Computed values

cubic TbAs(100) deposited on orthorhombic BaBr₂(001) by r2SCAN+rVV10 (remark: this method failed a lab check: work of separation) => work per unit area to separate the interface into two free surfaces 0.55 J m⁻²